First-principles data

With r2SCAN, we obtain for Hf3In (space group Pm-3m) a v_F,rms of 0.39 ×10⁶ m/s, an ω_log of 12 meV, a root-mean-square phonon energy ħω_2 weighted by electron–phonon coupling of 13 meV, an EPC constant λ × second moment of the phonon energy ⟨ω²⟩ of 67 meV², a λ-weighted median phonon energy of 13 meV and an energy of the highest-frequency phonon mode of 20 meV.